Computed values

| crystal | space group | system | functional | remark | result |
|---|---|---|---|---|---|
| manganese aluminum germanide (MnAlGe) | I4mm, tetragonal | on the lattice of MnAlSi | PET-OMat-S (machine-learned potential) | - | lowest optical phonon frequency at Γ (imaginary shown as negative) 259.8 cm⁻¹ |
| VCo5Al4 | P4/mmm, tetragonal | - | DFT (r2SCAN) | - | ρ × λ (worst axis) 33.8 ×10⁻¹⁶ Ω m² |
| MgPdAu2 | P4/mmm, tetragonal | - | DFT (r2SCAN) | - | ρ × λ (worst axis) 27.8 ×10⁻¹⁶ Ω m² |
| Mg2CdZn3Te6 | P3m1 | +2.4% biaxial strain in the (0001) plane | evGW0@r2SCAN | - | computed E_g^dir 2.323 eV |
| orthorhombic MgGeN2 | Pna21 | C on N's site, site 4a at 0.1 0.14 0.41 | r2SCAN with HSE06 band edges | - | emission linewidth at room temperature for electron capture by the 0 charge state 0.50 eV |
| C4H9NO | P21/c, monoclinic | - | r2SCAN+rVV10 | - | N quadrupolar coupling constant C_Q (absolute value) 2.79 MHz; highest zero-field quadrupole resonance frequency of the N nuclei 2.34 MHz |
| KCuZrSe3(010) | Cmcm, orthorhombic | a half layer of K termination above 2 Se | DFT (r2SCAN) | - | mean in-plane tensile surface stress -0.1 N/m |
| HfPdNiAl | F-43m, cubic | - | hybrid DFT (HSE06) | - | computed E_gap 0.00 eV |
| LiAlSi | F-43m, cubic | hole carriers | HSE06 + SOC | - | 900 K Seebeck coefficient when doped to 1e+18 carriers per cubic centimeter 84 uV/K; 900 K Seebeck coefficient when doped to 1e+19 carriers per cubic centimeter 311 uV/K; 900 K Seebeck coefficient when doped to 1e+20 carriers per cubic centimeter 245 uV/K; 900 K Seebeck coefficient when doped to 1e+21 carriers per cubic centimeter 87 uV/K |
| YAl | Pm-3m, cubic | - | DFT-PBEsol | without LO-TO splitting | ω_max(Γ) 237 cm⁻¹ |
| WS2 | P-6m2 | Cl on S's site, site 2h at 1/3 2/3 0.08, in the growth that favours it most | r2SCAN+rVV10 with HSE06 band edges | - | formation energy at the VBM for charge state +1 0.45 eV; formation energy at the VBM for charge state 0 1.60 eV; formation energy at the VBM for charge state -1 3.18 eV |
| Ir8ZnAl7 | Pm-3m, cubic | spin-orbit: if heavy | the Boltzmann equation for a metal (on r2SCAN's electron-phonon coupling, with PBEsol's spin-orbit correction) | - | ρ_ph(300 K) from r2SCAN with any SOC correction 2.34 uOhm cm; minimum over directions of the phonon-limited resistivity ρ at room temperature (r2SCAN, with SOC correction if any) 2.34 uOhm cm; r2SCAN electrical resistivity anisotropy ratio (max/min, including any SOC correction) 1.00; electron MFP at room temperature (r²SCAN, incl. SOC correction if any) 134.4 nm; Drude scattering time τ at room temperature 112.8 fs; 300 K resistivity of 8-nm-wide square nanowires from r2SCAN, corrected for spin-orbit interaction where applicable 37.1 uOhm cm |